Simulation summary

According to r2SCAN with HSE06 band edges, a sulfur atom occupying a fluorine lattice site in F6PdZn (#148) (remark: further charges may be stable) has a transition level above valence band (+2/+1) of 1.33 eV, a transition level below conduction band (+2/+1) of 2.53 eV, a transition level above valence band (+1/0) of 1.84 eV and a transition level below conduction band (+1/0) of 2.03 eV.
According to r2SCAN with HSE06 band edges, an interstitial iron atom in ferroelectric orthorhombic hafnium dioxide (remark: further charges may be stable) has a transition level above valence band (+1/0) of 4.27 eV, a transition level below conduction band (+1/0) of 1.81 eV, a transition level above valence band (0/-1) of 4.41 eV, a transition level below conduction band (0/-1) of 1.67 eV, a transition level above valence band (-1/-2) of 5.35 eV and a transition level below conduction band (-1/-2) of 0.74 eV.
At the DD-RSH-CAM level, an interstitial hydrogen atom in olivine-type Mg2S4Sn (remark: further charges may be stable) shows a transition level above valence band (+1/-1) of 2.70 eV and a transition level below conduction band (+1/-1) of 1.18 eV.
At the r2SCAN with HSE06 band edges level, a silver self-interstitial in AgKO (#139) shows a transition level above valence band (+1/0) of 1.02 eV, a transition level below conduction band (+1/0) of 1.91 eV, a transition level above valence band (0/-1) of 2.11 eV and a transition level below conduction band (0/-1) of 0.83 eV.
According to r2SCAN with HSE06 band edges, an interstitial hydrogen atom in cubic perovskite cesium calcium fluoride (#221) has a transition level above valence band (+1/-1) of 6.11 eV and a transition level below conduction band (+1/-1) of 3.13 eV.
According to HSE06, a zirconium atom occupying an yttrium lattice site in yttrium(III) borohydride (Y(BH4)3) (#226) has a transition level above valence band (+1/0) of 4.20 eV, a transition level below conduction band (+1/0) of 1.70 eV, a transition level above valence band (0/-1) of 5.85 eV and a transition level below conduction band (0/-1) of 0.05 eV.
At the r2SCAN with HSE06 band edges level, a fluorine atom occupying an oxygen lattice site in GaInO3 (#148) shows a transition level above valence band (+1/0) of 3.40 eV and a transition level below conduction band (+1/0) of 0.02 eV.
According to r2SCAN+rVV10 with HSE06 band edges, an interstitial zinc atom in 2H-tungsten diselenide (remark: further charges may be stable) has a transition level above valence band (+2/+1) of 0.45 eV, a transition level below conduction band (+2/+1) of 1.05 eV, a transition level above valence band (+1/0) of 0.79 eV and a transition level below conduction band (+1/0) of 0.71 eV.
At the PBE0 level, the complex formed by a carbon atom occupying a nitrogen lattice site and a magnesium atom occupying a boron lattice site in h-boron nitride shows a transition level above valence band (+1/0) of 1.14 eV.
According to HSE06, a magnesium atom occupying an actinium lattice site in Ac2Cs2Se6Zr (#12) has a transition level above valence band (+3/+1) of 0.44 eV, a transition level below conduction band (+3/+1) of 2.24 eV, a transition level above valence band (+1/-1) of 0.98 eV and a transition level below conduction band (+1/-1) of 1.70 eV.
At the DD-RSH-CAM level, a single vacancy in type-II clathrate germanium (site 8a: 0.12 0.12 0.12) (remark: In silicon so small a cell misses the pairing of the vacancy's bonds, so +1 comes out stable, which it isn't, and in r2SCAN the levels were 0.4 eV off) shows a transition level above valence band (+2/+1) of 0.65 eV, a transition level below conduction band (+2/+1) of 0.84 eV, a transition level above valence band (+1/0) of 0.73 eV, a transition level below conduction band (+1/0) of 0.76 eV, a transition level above valence band (0/-1) of 1.47 eV and a transition level below conduction band (0/-1) of 0.02 eV.
According to DD-RSH-CAM, O vacancy in Na8Si7O18 (R-3m) (site 18h at 0.08 0.92 0.09) (remark: The perfect crystal gains by a distortion that a defect or a carrier set off in another calculation, so it is probably unstable at 0 K, and these numbers are for the undistorted form) has a transition level above valence band (+2/+1) of 4.33 eV, a transition level below conduction band (+2/+1) of 4.91 eV, a transition level above valence band (+1/0) of 5.48 eV, a transition level below conduction band (+1/0) of 3.76 eV, a transition level above valence band (0/-1) of 8.43 eV and a transition level below conduction band (0/-1) of 0.81 eV.